Formula & Space group & Functional & Cell volume [Å³] & Number of formula units Z \\
\hline
Ba3SrPb2O6 & P-3m1 & HSE06 & 247.1 & 1 \\